First-principles data

Nb5Cu4Ge4 (I4/m) by r2SCAN -> R at λ = 450 nm 47 %, R at λ = 550 nm 49 %, R at λ = 633 nm 51 %, R at λ = 650 nm 52 %
Mg3PtGa3 (C2/m) by r2SCAN -> R at λ = 450 nm 66 %, R at λ = 550 nm 63 %, R at λ = 633 nm 69 %, R at λ = 650 nm 69 %
LaNiAl (P21/c) by r2SCAN -> R at λ = 450 nm 51 %, R at λ = 550 nm 51 %, R at λ = 633 nm 50 %, R at λ = 650 nm 50 %
MgZr4Zn3 (P4/mmm) by r2SCAN -> R at λ = 450 nm 57 %, R at λ = 550 nm 58 %, R at λ = 633 nm 56 %, R at λ = 650 nm 55 %
ZrNi2Si2 (P4/nmm) by r2SCAN -> R at λ = 450 nm 47 %, R at λ = 550 nm 49 %, R at λ = 633 nm 49 %, R at λ = 650 nm 49 %
Mg7Zr (P-6m2) by r2SCAN -> R at λ = 450 nm 65 %, R at λ = 550 nm 63 %, R at λ = 633 nm 68 %, R at λ = 650 nm 69 %
Ca2Ag2Zn15 (R-3m) by r2SCAN -> R at λ = 450 nm 69 %, R at λ = 550 nm 67 %, R at λ = 633 nm 68 %, R at λ = 650 nm 69 %
La4InN (Cmcm) by r2SCAN -> R at λ = 450 nm 49 %, R at λ = 550 nm 56 %, R at λ = 633 nm 58 %, R at λ = 650 nm 57 %